VRu2Ga [Fm-3m] by PBEsol -> unit cell volume 210.5 Å³, number of formula units Z 4
tetragonal Pt₂AuIn [P4/mmm, tetragonal] by HSE06 -> cell volume V 66.78 Å³, number of atoms in the cell 4
cubic HfNb₁₅ [Pm3̄m, cubic] by r2SCAN -> cell volume (Z = 1) 292.3 Å³
monoclinic Sr₆S₅Se [C2/m, monoclinic] by SCAN+rVV10 -> cell volume 667.4 Å³, number of atoms in the cell 24
orthorhombic InI (indium monoiodide) [Cmcm, orthorhombic] by HSE06+D3 -> unit cell volume 276.0 Å³, number of atoms in the cell 8
RhAl3 [P63/mmc] by r2SCAN -> volume of the conventional unit cell 121.4 Å³, number of formula units Z 2
Hf3ScPd2Au6 [I4mm] by PET-OMat-S (machine-learned potential) -> unit cell volume (Z = 2) 437.7 Å³
hexagonal RuIr₃ [P6₃/mmc, hexagonal] by MACE-MPA-0 (machine-learned potential) -> unit-cell volume 113.8 Å³, number of formula units Z 2
triclinic C₂₄H₁₅BiF₆O₈S₈ [P1̄, triclinic] by SevenNet-l3i5+D3(BJ) (machine-learned potential) -> cell volume V (Z = 1) 722.8 Å³, volume per atom 11.66 Å³
Sc2Sn3Br12 [P21/m] by r2SCAN -> volume of the unit cell (34 atoms) 1179 Å³
orthorhombic MgZn₂HgSe₄ [Fmm2, orthorhombic] by HSE06 -> cell volume V 812.1 Å³, number of formula units Z 4
hexagonal ScCr₂ [P6₃/mmc, hexagonal] by PBEsol -> unit-cell volume 172.0 Å³, number of formula units Z 4
rhombohedral BaOsF₆ [R3̄m, rhombohedral] by SevenNet-l3i5 (machine-learned potential) -> volume of the conventional unit cell (hexagonal axes) 376.4 Å³, number of formula units Z 3
CuPt-ordered Ga₂PAs [R3m, rhombohedral] by PBE -> unit cell volume (hexagonal axes, 12 atoms) 267.3 Å³
trigonal InAuPdCu [P3m1, trigonal] by PBE -> unit cell volume 78.51 Å³, number of atoms in the cell 4, volume per atom 19.63 Å³
α-ZrNI [Pmmn] by r²SCAN+D4 -> volume of the conventional unit cell 147.8 Å³, number of formula units Z 2